Formula & Space group & Case & Functional & Remark & Result \\
\hline
Ga$_{6}$N$_{2}$PAs$_{3}$ & P1, no. 1 & C incorporated on the N sublattice ($\mathrm{C_{N}}$) (site 2 of 2), 1 in 4 & DFT-PBEsol & - & electronic DOS in a window of about ±0.4 eV centered on the Fermi energy 0.122 states/eV per atom \\
CrRu2ZnHg & Pmmn & - & BEEF-vdW & - & electronic DOS in a window of about ±0.4 eV centered on the Fermi energy 0.869 states/eV per atom \\
La$_{2}$GaSb$_{4}$ & P-4m2, no. 115 & - & mBEEF & - & electronic DOS in a window of about ±0.4 eV centered on the Fermi energy 0.318 states/eV per atom \\
CaNbGe & I4/mmm, no. 139 & - & HISS & - & electronic DOS in a window of about ±0.4 eV centered on the Fermi energy 0.471 states/eV per atom \\
B2 TiRu & Pm-3m, no. 221 & - & rev-vdW-DF2 & - & electronic DOS in a window of about ±0.4 eV centered on the Fermi energy 0.316 states/eV per atom \\
YZr$_{4}$O$_{9}$ & P1, no. 1 & at 5 GPa & vdW-DF-C09 & - & electronic DOS in a window of about ±0.4 eV centered on the Fermi energy 0.293 states/eV per atom \\
MgLaAgIn & F-43m, no. 216 & Cd incorporated on the In sublattice ($\mathrm{Cd_{In}}$), 1 in 8 & DFT-HSE06 & - & electronic DOS in a window of about ±0.4 eV centered on the Fermi energy 0.332 states/eV per atom \\
U$_{3}$ReO$_{12}$ & Im-3m, no. 229 & - & DFT-PBEsol & doubtful & electronic DOS in a window of about ±0.4 eV centered on the Fermi energy 0.897 states/eV per atom; spin polarization around the Fermi energy 13.66 % \\
YLuLa$_{6}$O$_{2}$ & P4/mmm, no. 123 & 1 + 1 superlattice & DFT-HSE06 & - & electronic DOS in a window of about ±0.4 eV centered on the Fermi energy 0.744 states/eV per atom \\
Y$_{6}$SnSiC$_{2}$ & Fm-3m, no. 225 & - & DFT-r2SCAN & - & electronic DOS in a window of about ±0.4 eV centered on the Fermi energy 0.404 states/eV per atom \\
ZrPd$_{12}$Bi$_{3}$ & P4/mmm, no. 123 & - & DFT-HSE06 & doubtful: the average over energy may be far from the value at the Fermi level itself, and can even change the other way & electronic DOS in a window of about ±0.4 eV centered on the Fermi energy 0.415 states/eV per atom \\
NbMoTe4 & P-3m1 & - & DFT-r2SCAN & - & electronic DOS in a window of about ±0.4 eV centered on the Fermi energy 0.441 states/eV per atom \\
Ti$_{2}$Nb$_{2}$C$_{3}$N & R-3m, no. 166 & - & DFT-HSE06 & - & electronic DOS in a window of about ±0.4 eV centered on the Fermi energy 0.273 states/eV per atom \\
PdZrWSe$_{6}$ & - & neutral antisite W on the Se sublattice ($\mathrm{W_{Se}}$) (site 6 of 6) in a sheet, 27-atom cell & DFT-r2SCAN & - & electronic DOS in a window of about ±0.4 eV centered on the Fermi energy 0.285 states/eV per atom \\
Pt$_{5}$ZnAs & P4/mmm, no. 123 & neutral interstitial B atom ($\mathrm{B_{i}}$), 28-atom cell & rMS-RPBEl & - & electronic DOS in a window of about ±0.4 eV centered on the Fermi energy 0.277 states/eV per atom \\
TaWMo$_{2}$S$_{8}$ & Pm, no. 6 & neutral vacant S site ($\mathrm{Vac_{S}}$) (site 4 of 8), 24-atom cell & rVV10 & - & electronic DOS in a window of about ±0.4 eV centered on the Fermi energy 0.342 states/eV per atom \\